Calculations on tetragonal perovskite RuSrO₃(101) in I4/mcm, tetragonal (top layer half a layer of SrO, then O) with r2SCAN meta-GGA yield a tensile surface stress τ averaged over in-plane directions of 0.2 N/m.

With r2SCAN+rVV10, we obtain for monoclinic Cd₂Ba₃As₄(100) in C2/m, monoclinic (top layer As, then Cd) a tensile surface stress τ averaged over in-plane directions of 0.4 N/m.

With r2SCAN meta-GGA, we obtain for the (10-11) surface of EuAg5 in P6/mmm (ending in half a plane of Ag over Ag and EuAg2) a tensile surface stress τ averaged over in-plane directions of 0.5 N/m.

Calculations on monoclinic ReO₂F₃(100) in P2₁/c, monoclinic (top layer F, then O) with r2SCAN+rVV10 yield a tensile surface stress τ averaged over in-plane directions of 0.0 N/m.

With r2SCAN meta-GGA, we obtain for cubic ZnIrRhTi(110) in F-43m, cubic (top layer ZnIrRhTi, then ZnIrRhTi) a tensile surface stress τ averaged over in-plane directions of 3.2 N/m.

With r2SCAN meta-GGA, we obtain for the (10-10) surface of Hg in P6/mmm (ending in Hg over Hg) a tensile surface stress τ averaged over in-plane directions of 0.0 N/m.